compound; symmetry; theory; remark; result; experimental value
CdPd5Zn2; P4/mmm, tetragonal; r2SCAN meta-GGA; -; "D_calc 10.68 g cm⁻³; mean nearest-neighbor separation 2.670 Å; lattice constant a 5.929 Å; c 6.861 Å"; -
MgGeSiO5; C2/c, monoclinic; r2SCAN meta-GGA; -; D_calc 4.00 g cm⁻³; -
TlNbO2Br2; Amm2; r2SCAN+rVV10; -; "D_calc 5.87 g cm⁻³; energy relative to the most stable decomposition products 74 meV/atom; E_coh 4.79 eV/atom"; -
K2MgGeO4; Pca2_1, orthorhombic; r2SCAN+rVV10; -; "D_calc 3.28 g cm⁻³; energy relative to the most stable decomposition products -7 meV/atom; E_coh 4.64 eV/atom"; -
amorphous Ge7Te87Se6; -; r2SCAN+rVV10; a learned potential made the glass; "material density 5.645 g cm⁻³; Young modulus 20.409 GPa; average atomic coordination 2.393; average bond distance 2.790 Å; formation energy per atom (E_form) 0.095 eV/atom"; -
Bi4Sc3InO16; P2, monoclinic; r2SCAN meta-GGA; -; "D_calc 7.29 g cm⁻³; energy relative to the most stable decomposition products 28 meV/atom; E_coh 4.80 eV/atom"; -
AgCuTiS3; P2_1/m, monoclinic; r2SCAN meta-GGA; -; D_calc 4.78 g cm⁻³; -
Ca7Bi2SiO6; Cmcm; r2SCAN meta-GGA; -; "D_calc 4.33 g cm⁻³; energy relative to the most stable decomposition products 32 meV/atom; E_coh 5.14 eV/atom"; -
V3O3Cl2F; I4/m, tetragonal; r2SCAN+U; -; "D_calc 3.18 g cm⁻³; energy relative to the most stable decomposition products 33 meV/atom"; -
HgGe2Bi2; P-3m1, trigonal; r2SCAN+rVV10; -; "D_calc 8.91 g cm⁻³; energy relative to the most stable decomposition products 66 meV/atom; E_coh 2.73 eV/atom; DOS at EF 0.23 per eV per atom"; -
Mn2CrSbS6; C2/c, monoclinic; r2SCAN+U+rVV10; -; "D_calc 3.85 g cm⁻³; energy relative to the most stable decomposition products 53 meV/atom; DOS at EF 0.20 per eV per atom"; -
amorphous Zr65Cu35 alloy; -; r2SCAN meta-GGA; a learned potential made the glass; material density 7.07 g cm⁻³; -
Ag2GaBO4; Pmn2_1, orthorhombic; r2SCAN meta-GGA; -; "D_calc 6.65 g cm⁻³; E_coh 4.74 eV/atom"; -
amorphous Ni62Zr25Si13 alloy; -; r2SCAN meta-GGA; a learned potential made the glass; "material density 7.713 g cm⁻³; formation energy per atom (E_form) -0.449 eV/atom"; -
FeSn2Sb; I4_1/acd, tetragonal; r2SCAN meta-GGA; -; "D_calc 7.42 g cm⁻³; energy relative to the most stable decomposition products 184 meV/atom; E_coh 3.26 eV/atom; DOS at EF 0.51 per eV per atom"; -
amorphous Fe68Nb16Si16; -; r2SCAN meta-GGA; "a learned potential made the glass; some cells are partly ordered"; material density 7.40 g cm⁻³; -
amorphous Co66P24B10 alloy; -; r2SCAN meta-GGA; a learned potential made the glass; "material density 7.593 g cm⁻³; average atomic coordination 11.135; average bond distance 2.404 Å; formation energy per atom (E_form) -0.174 eV/atom"; -
amorphous Si62Sr32Al6 oxide; -; r2SCAN+rVV10; a learned potential made the glass; material density 3.13 g cm⁻³; -
BiSb; R3m, rhombohedral; rev-vdW-DF2; -; "D_calc 8.17 g cm⁻³; DOS at EF 0.04 per eV per atom"; BiSb (R-3m): density 8.392 g/cm³ (284.15 K, specific gravity of Bi-Sb alloy)
amorphous 51.5La2O3-36.4HfO2-12.1SiO2 (mol%); -; r2SCAN+rVV10; a learned potential made the glass; "material density 6.643 g cm⁻³; Young modulus 89.022 GPa; cation coordination number (mean) 6.341; average bond distance 2.346 Å; formation energy per atom (E_form) -3.691 eV/atom"; -
TiCu5; P-62m, hexagonal; r2SCAN meta-GGA; -; "D_calc 8.29 g cm⁻³; energy relative to the most stable decomposition products 45 meV/atom; E_coh 4.05 eV/atom; DOS at EF 0.72 per eV per atom"; -
Ca2As2O7; C2, monoclinic; r2SCAN meta-GGA; -; "D_calc 3.59 g cm⁻³; energy relative to the most stable decomposition products 8 meV/atom; E_coh 4.98 eV/atom"; -
NaSr2InI2Br4; P1; r2SCAN meta-GGA; -; "D_calc 3.728 g cm⁻³; mean nearest-neighbor separation 3.074 Å; lattice constant a 7.780 Å; unit cell dimension b 8.083 Å; c 8.275 Å; average bond length from Br to its 4 closest atoms 3.159 Å"; -
LiNb2Te4; P3m1, trigonal; r2SCAN+rVV10; -; "D_calc 6.39 g cm⁻³; energy relative to the most stable decomposition products 68 meV/atom; E_coh 4.22 eV/atom; DOS at EF 0.56 per eV per atom"; -